Calculated properties

When MgNb5Rh6 (P2/m) is calculated with DFT (r2SCAN), the unit cell volume (Z = 1) is 187.4 Å³.